* LaCoGa3 (space group I4mm, no. 107), fixed LaCoSi3 cell: LAK density of states within about 0.2 eV of the Fermi energy 0.697 states/eV per atom
* TaNi2Te3 (space group P21/m, no. 11), free-standing 2D crystal, layer number N = 1: HISS density of states within about 0.2 eV of the Fermi energy 0.229 states/eV per atom
* Y3Tl (space group Pm-3m, no. 221), +1.5% biaxial strain parallel to (111), zero out-of-plane strain: OFR2 density of states within about 0.2 eV of the Fermi energy 1.553 states/eV per atom, average Fermi velocity 2.165 10⁵ m/s, E_strain 4.393 meV/atom, average in-plane normal stress (+ tensile, − compressive) 1.690 GPa
* Ti4InGeN2(11-20) surface (space group P-6m2, no. 187), 6.0 Å slab: r2SCAN+SOC density of states within about 0.2 eV of the Fermi energy 0.526 states/eV per atom
* Sr2AlO4 (space group I4/mmm): r2SCAN meta-GGA (remark: doubtful: the average over energy may be far from the value at the Fermi level itself, and can even change the other way) density of states within about 0.2 eV of the Fermi energy 1.030 states/eV per atom
* CuLi (space group Pm-3m): r2SCAN meta-GGA density of states within about 0.2 eV of the Fermi energy 0.288 states/eV per atom
* Ta7Ir (space group I4/mmm, no. 139): WC density of states within about 0.2 eV of the Fermi energy 0.692 states/eV per atom
* ZrPd8 (space group I4/mmm, no. 139), external pressure of 4 GPa: DFT (PBEsol) density of states within about 0.2 eV of the Fermi energy 0.924 states/eV per atom
* LiZrCu4 (space group F-43m, no. 216): DFT (PBEsol) density of states within about 0.2 eV of the Fermi energy 0.592 states/eV per atom
* Au2AgCu2In (space group P3m1, no. 156): WC density of states within about 0.2 eV of the Fermi energy 0.283 states/eV per atom
* LaPdCuLi (space group R3m, no. 160): HSE06 hybrid DFT density of states within about 0.2 eV of the Fermi energy 0.397 states/eV per atom, average Fermi velocity 5.361 10⁵ m/s
* TiNb2Ru3 (space group P4/mmm, no. 123): optB88-vdW density of states within about 0.2 eV of the Fermi energy 1.009 states/eV per atom
* HgSn (space group Pm-3m, no. 221): HSE06 hybrid DFT density of states within about 0.2 eV of the Fermi energy 0.364 states/eV per atom, average Fermi velocity 15.19 10⁵ m/s
* LaPt4Si (space group Cmmm): HSE06 hybrid DFT density of states within about 0.2 eV of the Fermi energy 0.347 states/eV per atom
* Ta2Cr (space group I4/mmm), -0.5% uniaxial strain along [110]: HSE06 hybrid DFT density of states within about 0.2 eV of the Fermi energy 0.820 states/eV per atom, average Fermi velocity 4.285 10⁵ m/s, E_strain 0.232 meV/atom, uniaxial stress (+ tensile, − compressive) -0.569 GPa
* delta-Pd2Al3(10-10) surface, 10.9 Å slab: v2-sregTM density of states within about 0.2 eV of the Fermi energy 0.385 states/eV per atom
* Y2Fe2In (space group Cmmm), -1.6% biaxial strain in the (010) plane: r2SCAN+rVV10 density of states within about 0.2 eV of the Fermi energy 0.801 states/eV per atom, E_strain 5.117 meV/atom, average in-plane normal stress (+ tensile, − compressive) -2.543 GPa
* Ti2Se (space group P63/mmc, no. 194), -3.6% biaxial strain parallel to (0001), zero out-of-plane strain: r2SCAN meta-GGA density of states within about 0.2 eV of the Fermi energy 0.509 states/eV per atom, E_strain 38.43 meV/atom, average in-plane normal stress (+ tensile, − compressive) -10.63 GPa
* L12 ZrPt3 (space group Pm-3m): DFT (PBEsol) density of states within about 0.2 eV of the Fermi energy 0.162 states/eV per atom, average Fermi velocity 3.804 10⁵ m/s
* Fe3Co5 (space group P3m1, no. 156): r2SCAN meta-GGA density of states within about 0.2 eV of the Fermi energy 0.794 states/eV per atom, degree of spin polarisation around E_F -68.30 %, maximum atom-resolved spin moment 2.840 μ_B
* Ni7Al3(010) surface (space group C2/m, no. 12), 7.3 Å slab: optPBE-vdW density of states within about 0.2 eV of the Fermi energy 0.808 states/eV per atom
* LaCdIn2Al4 (space group P4/mmm, no. 123): MS2 density of states within about 0.2 eV of the Fermi energy 0.338 states/eV per atom
* Sc2NAs (space group R-3m, no. 166): HSE06 hybrid DFT density of states within about 0.2 eV of the Fermi energy 0.161 states/eV per atom, average Fermi velocity 6.969 10⁵ m/s
* TaVGa (space group Imma, no. 74), biaxially strained by -0.5% in the (100) plane: r2SCAN meta-GGA density of states within about 0.2 eV of the Fermi energy 0.668 states/eV per atom, E_strain 0.819 meV/atom, average in-plane normal stress (+ tensile, − compressive) -1.813 GPa
* V3Mo5 (space group P4/mmm, no. 123): r2SCAN meta-GGA density of states within about 0.2 eV of the Fermi energy 0.549 states/eV per atom
* Cr3Si-type Nb3Rh, biaxially strained by -2% in the (111) plane: DFT (PBEsol) density of states within about 0.2 eV of the Fermi energy 0.804 states/eV per atom, E_strain 12.47 meV/atom, average in-plane normal stress (+ tensile, − compressive) -6.139 GPa
* Cu2ZnSi2 (space group C2/m, no. 12), biaxially strained by +2% in the (001) plane: r2SCAN meta-GGA density of states within about 0.2 eV of the Fermi energy 0.307 states/eV per atom, average in-plane normal stress (+ tensile, − compressive) 3.181 GPa
* CdY2Ag (space group P4/mmm, no. 123), biaxially strained by -2.4% in the (001) plane: r2SCAN meta-GGA density of states within about 0.2 eV of the Fermi energy 0.713 states/eV per atom, average Fermi velocity 3.976 10⁵ m/s, E_strain 4.242 meV/atom, average in-plane normal stress (+ tensile, − compressive) -1.275 GPa
* Ca5Au4Mg (space group P4/mmm, no. 123), +1.2% strain applied along the [001] axis: DFT (PBEsol) density of states within about 0.2 eV of the Fermi energy 0.674 states/eV per atom, E_strain 0.395 meV/atom, uniaxial stress (+ tensile, − compressive) 0.399 GPa
* Zr6PdSe2(10-10) surface (space group P-62m, no. 189), 19.3 Å slab: r2SCAN+SOC density of states within about 0.2 eV of the Fermi energy 0.805 states/eV per atom
* Y2GaSi2 (space group P4/mbm): DFT-LDA (remark: doubtful: the k-mesh, or the interpolation on it, may be too coarse) density of states within about 0.2 eV of the Fermi energy 0.345 states/eV per atom
* ZrFe5O3 (space group P31m, no. 157), fixed ZrTi5O3 cell: DFT (PBEsol) density of states within about 0.2 eV of the Fermi energy 0.716 states/eV per atom, degree of spin polarisation around E_F -59.75 %, maximum atom-resolved spin moment 2.866 μ_B